DFT results

When Zr5Cr [Cmmm] is calculated with DFT (r2SCAN), the unit cell volume (Z = 2) is 263.1 Å³.
When Cs2SiF6 (cesium hexafluorosilicate) [Fm-3m] is calculated with DFT-PBE, the conventional cell volume (Z = 4) is 751.7 Å³.
We ran r2SCAN+rVV10 on LiInSiTe4 [I-4] and found that its volume of the conventional unit cell (14 atoms) is 445.8 Å³.
When ordered Ta0.5Nb0.5C [P-6] is calculated with RPBE, the unit cell volume is 150.8 Å³ and the number of atoms in the cell is 12.
When Hg(SCN)2 [C2/m] is calculated with optB86b-vdW, the unit cell volume is 274.8 Å³, the number of atoms in the cell is 14 and the volume per atom is 19.63 Å³.
We ran DFT-PBEsol on LiHgI3 [C2/m] and found that its conventional cell volume (Z = 4) is 688.2 Å³.
We ran r2SCAN+SOC on CuHg2AlSe4 [I-42m] and found that its volume of the conventional unit cell (Z = 2) is 402.7 Å³ and its volume per atom is 25.17 Å³.
When cinnabar (mercury sulfide) [P3_221] is calculated with PET-OMAD-S+D3(BJ) (machine-learned potential), the volume of the unit cell is 129.1 Å³ and the number of atoms in the cell is 6.